Calculated properties

Task: estimate the GGA-PBEsol result for hexagonal tungsten telluride W3Te4 [P63/m, No. 176] (+1.5% uniaxial strain along [1-100]).
Answer: density of states within about 0.4 eV of the Fermi level 0.583 states/eV per atom, energy relative to the unstrained cell 1.475 meV/atom and uniaxial stress, positive in tension 1.321 GPa

Q: What does r²SCAN give for orthorhombic Hf1 Li2 S1 Se2 [Immm, No. 71]?
A: The electron mass (along b) is 0.30 m_e, the electron mass (along a) is 0.35 m_e and the electron mass (along c) is 2.2 m_e.

Q: What does r²SCAN give for the Al_Si-O_N associate in beta-Si3N4 [P63/m, No. 176]?
A: The lowest energy found relative to the nearest pair (charge 0, 3.38 Å apart) is 0.82 eV and the lowest energy found relative to the nearest pair (charge 0, 3.91 Å apart) is 0.81 eV.

Q: What does r2SCAN+rVV10 give for monoclinic manganese tantalum sulfide MnTaS4 [P2/m, No. 10] (remark: metallic, and in good metals electrons carry most of the heat)?
A: The bulk over shear modulus is 1.83, the longitudinal sound speed is 3.51 km/s, the transverse sound speed is 1.97 km/s, the mean sound speed is 2.20 km/s, the Debye temperature is 241 K and the minimum lattice thermal conductivity is 0.56 W/(m K).

Task: estimate the HSE06 + SOC result for GaAs0.5625P0.125Sb0.3125/InxGa1−xAs (x = 0.375) grown on AlAs0.75Sb0.25(001).
Answer: electron barrier from the first layer into the second -0.404 eV, hole barrier from the first layer into the second 0.271 eV, calculated first layer's gap 0.888 eV and calculated second layer's gap 0.754 eV

Task: estimate the r²SCAN result for cubic rubidium platinum hydride Rb2PtH6 [Fm-3m, No. 225].
Answer: bulk over shear modulus 2.11, longitudinal sound speed 2.56 km/s, transverse sound speed 1.38 km/s, mean sound speed 1.54 km/s, Debye temperature 178 K and minimum lattice thermal conductivity 0.45 W/(m K)

Task: estimate the HSE06 + SOC result for hole transport in trigonal silver titanium fluoride Ag2TiF6 [P-31m, No. 162] (remark: The holes are so heavy that they may hop rather than move in bands, which the calculation assumes).
Answer: highest power factor over relaxation time (300 K) 17 ×10¹⁰ W/(m K² s), highest power factor over relaxation time (600 K) 15 ×10¹⁰ W/(m K² s) and highest power factor over relaxation time (900 K) 12 ×10¹⁰ W/(m K² s)

Task: estimate the r2SCAN+rVV10 result for Ba6PTe2I3 [C2/m].
Answer: calculated band gap with spin-orbit coupling 0.00 eV

Task: estimate the rSCAN result for hexagonal silver carbide Ag3C [P6322, No. 182].
Answer: density of states within about 0.2 eV of the Fermi level 0.623 states/eV per atom

Task: estimate the r²SCAN result for Ta3Nb3Sn2 [Amm2].
Answer: volume 18.7 Å³ per atom

Task: estimate the r²SCAN result for trigonal barium strontium technetium nitride Ba3SrTc2N6 [P-3m1, No. 164].
Answer: energy above hull 8 meV/atom, cohesive energy 4.93 eV/atom and density 5.03 g/cm³

Q: What does r2SCAN with HSE06 band edges give for Be_B in α-quartz-type BAsO4 (remark: further charges may be stable)?
A: The zero phonon line (electron capture at charge 0) is 4.58 eV, the relaxation energy (electron capture at charge 0) is 1.23 eV, the mean phonon energy (electron capture at charge 0) is 89 meV, the lower bound on the Huang Rhys factor (electron capture at charge 0) is 13.8, the classical barrier to nonradiative capture (electron capture at charge 0) is 2.28 eV and the emission peak if radiative (electron capture at charge 0) is 3.35 eV.

Q: What does r²SCAN give for a (110)-oriented surface of tetragonal CaNi4Sn2 intermetallic [I4/mcm, No. 140] (terminated by a half layer of Ca, with Sn beneath)?
A: The outer atoms move out from slab middle (Ca) is -0.24 Å.

Q: What does r²SCAN give for melt-quenched amorphous Ge0.44Te0.32Se0.24 (remark: a learned potential made the glass)?
A: The static dielectric constant is 24.589.

Task: estimate the r2SCAN+rVV10 result for orthorhombic lithium gold iodide Li3AuI4 [Pmn21, No. 31].
Answer: nearest neighbours (Li–I) 2.73 Å and nearest neighbours (Au–I) 2.74 Å

Task: estimate the B1WC result for Mg2Hg2S3Se [Cmm2].
Answer: volume 24.5 Å³ per atom

Q: What does r²SCAN give for tetragonal barium titanium copper arsenide BaTiCuAs2 [I-4m2, No. 119]?
A: The permittivity at 633 nm (ε1) is 10 and the permittivity at 633 nm (ε2) is 6.6.

Task: estimate the r2SCAN+rVV10 result for fülöppite (Pb3Sb8S15).
Answer: energy above hull 0.0 meV/atom, cohesive energy 3.40 eV/atom, density 5.11 g/cm³ and formation energy with spin-orbit coupling -0.374 eV/atom
In the lab, Pb3Sb8S15 (C2/c) shows a density of 5.23 g/cm³ (fülöppite, calculated from X-ray cell).

Task: estimate the r2SCAN+rVV10 result for Cr_Mn in tetragonal manganese platinum nickel nitride MnPtNi2N [P4/mmm, No. 123] (1 in 8).
Answer: density of states within about 0.4 eV of the Fermi level 0.760 states/eV per atom, spin polarisation near the Fermi level -15.61 % and largest spin moment on one atom 3.290 μB

Task: estimate the r2SCAN + SOC result for orthorhombic rubidium palladium selenide Rb2PdSe2 [Immm, No. 71].
Answer: valence spin splitting 0.00 meV, valence spin splitting coefficient α 0.00 eV Å, conduction spin splitting 0.00 meV and conduction spin splitting coefficient α 0.00 eV Å

Q: What does r2SCAN with hybrid band edges give for amorphous Al0.9Ge0.1O1.55 on GaN (remark: a learned potential made the glass; this method failed a lab check: barrier for electrons)?
A: The electron barrier is 2.622 eV.

Q: What does r²SCAN give for cubic gadolinium aluminum oxide Gd3AlO [Pm-3m, No. 221]?
A: The free path beyond which half of the heat is carried at 300 K by the Boltzmann equation in r2SCAN is 28.2 nm and the share of the heat-carrying phonons' scattering that is by four-phonon collisions at 300 K by the Boltzmann equation in r2SCAN is 11.7 %.

Task: estimate the r2SCAN shifted to the HSE06 gap result for orthorhombic scandium rhodium oxide ScRhO3 [Pnma, No. 62].
Answer: onset of direct absorption at 1 per μm 3.03 eV, calculated onset above band gap 0.15 eV, onset of direct absorption at 10 per μm 3.39 eV, direct absorption at 589 nm 0.00 per μm and efficiency of an ideal solar cell 0.5 μm thick by direct absorption 4.5 %

Task: estimate the r2SCAN + SOC result for Ba4TeSe3 [Pmmm].
Answer: undoped Seebeck coefficient (900 K) -505 μV/K